r²SCAN+U predicts that Ca1 F6 V1 Zn1 (P-31c, #163) has a width of the fully spin-polarized energy window below the VBM of 4.22 eV and an onset of opposite-spin states above the bottom of the conduction band of 0.18 eV.
r2SCAN predicts that Am1 O4 Rb3 (P2/c, #13) has a width of the fully spin-polarized energy window below the VBM of 1.01 eV and an onset of opposite-spin states above the bottom of the conduction band of 2.24 eV.
r²SCAN+U+rVV10 gives Ca1 Cr2 F12 (P-1, #2) a width of the fully spin-polarized energy window below the VBM of 1.42 eV and an onset of opposite-spin states above the bottom of the conduction band of 0.87 eV.
r²SCAN+U gives Al3 Cr2 O12 Y3 (Ia-3d, #230) a width of the fully spin-polarized energy window below the VBM of 1.39 eV and an onset of opposite-spin states above the bottom of the conduction band of 0.40 eV.
r²SCAN+U gives Ba3 O40 Ti20 (C2/m, #12) a width of the fully spin-polarized energy window below the VBM of 0.07 eV and an onset of opposite-spin states above the bottom of the conduction band of 0.02 eV.
r2SCAN predicts that Eu1 Ge2 La1 O7 (C2, #5) has a width of the fully spin-polarized energy window below the VBM of 0.58 eV and an onset of opposite-spin states above the bottom of the conduction band of 3.39 eV.
r²SCAN+U+rVV10 gives Rb2NaCuBr5 (Cmc21) a width of the fully spin-polarized energy window below the VBM of 0.02 eV and an onset of opposite-spin states above the bottom of the conduction band of 3.90 eV.
r²SCAN+U gives Cr2PaSbO8 (I-4m2) a width of the fully spin-polarized energy window below the VBM of 0.75 eV and an onset of opposite-spin states above the bottom of the conduction band of 0.87 eV.